DFT results

Be2NbN3 (C2/c), compare: mixture / BEEF-vdW / DFT formation energy E_form (BEEF-vdW) -0.900 eV/atom / BEEF-vdW ensemble spread in E_form 0.249 eV/atom / ensemble spread of the energy of decomposition into competing phases 41 meV/atom / ensemble probability of stability against decomposition into its competing phases 42 %